Computed values

Sc3RhInGa2Ge2 in Amm2
functional: r²SCAN
interband ε2 (0.5 eV): 24
interband ε2 (0.75 eV): 8.8
interband ε2 (1 eV): 18
interband ε2 (1.25 eV): 20
interband ε2 (1.5 eV): 22
interband ε2 (2 eV): 20

Au-Sn-Bi compound Au$_2$SnBi in Pm
functional: r²SCAN
interband ε2 (0.5 eV): 80
interband ε2 (0.75 eV): 79
interband ε2 (1 eV): 54
interband ε2 (1.25 eV): 39
interband ε2 (1.5 eV): 30
interband ε2 (2 eV): 18

Mn-Ru-Ir-Al compound MnRuIrAl in F$\bar{4}$3m
functional: r²SCAN
interband ε2 (0.5 eV): 28
interband ε2 (0.75 eV): 12
interband ε2 (1 eV): 22
interband ε2 (1.25 eV): 26
interband ε2 (1.5 eV): 26
interband ε2 (2 eV): 25

Sr-Ag-Zn compound SrAg$_2$Zn$_2$ in P4/nmm
functional: r²SCAN
interband ε2 (3 eV): 3.0
interband ε2 (5 eV): 3.4

Sr-Ca-Pd compound Sr$_3$CaPd in C2/m
functional: r²SCAN
interband ε2 (3 eV): 2.4
interband ε2 (5 eV): 1.6

Ba-Ga-Sn compound Ba$_2$Ga$_5$Sn$_3$ in P$\bar{4}$m2
functional: r²SCAN
interband ε2 (0.5 eV): 54
interband ε2 (0.75 eV): 36
interband ε2 (1 eV): 26
interband ε2 (1.25 eV): 23
interband ε2 (1.5 eV): 22
interband ε2 (2 eV): 31

Ca-In-Ga compound Ca$_2$InGa$_2$ in C2/m
functional: r²SCAN
interband ε2 (3 eV): 14
interband ε2 (5 eV): 5.0

Sr$_2$Ca$_5$Sn$_3$N$_2$ (strontium calcium tin nitride) in Cmmm
functional: r²SCAN
interband ε2 (3 eV): 11
interband ε2 (5 eV): 4.8

TiNbVSn in F-43m
functional: r²SCAN
interband ε2 (3 eV): 29
interband ε2 (5 eV): 11

Pt2Ag7Au2 in C2/m
functional: r²SCAN
interband ε2 (3 eV): 9.0
interband ε2 (5 eV): 4.2

Zn-In-Ga compound ZnIn$_2$Ga in R3m
functional: r²SCAN
interband ε2 (3 eV): 7.8
interband ε2 (5 eV): 1.7

SrRuPF in P4/nmm
functional: r²SCAN
interband ε2 (3 eV): 7.9
interband ε2 (5 eV): 3.6

La-V-Ir compound LaV$_2$Ir$_2$ in I4/mmm
functional: r²SCAN
interband ε2 (3 eV): 14
interband ε2 (5 eV): 14

Sc-Zn-Al compound Sc$_3$Zn$_2$Al in P4/mmm
functional: r²SCAN
interband ε2 (0.5 eV): 13
interband ε2 (0.75 eV): 6.4
interband ε2 (1 eV): 12
interband ε2 (1.25 eV): 22
interband ε2 (1.5 eV): 26
interband ε2 (2 eV): 22

BaLaMn2O5 in P4/mmm
functional: r2SCAN+U
interband ε2 (0.5 eV): 0.00
interband ε2 (0.75 eV): 0.00
interband ε2 (1 eV): 0.02
interband ε2 (1.25 eV): 0.27
interband ε2 (1.5 eV): 0.18
interband ε2 (2 eV): 0.15

Ba-Zn-Ga compound BaZn$_5$Ga$_7$ in Imm2
functional: r²SCAN
interband ε2 (0.5 eV): 201
interband ε2 (0.75 eV): 113
interband ε2 (1 eV): 77
interband ε2 (1.25 eV): 64
interband ε2 (1.5 eV): 54
interband ε2 (2 eV): 29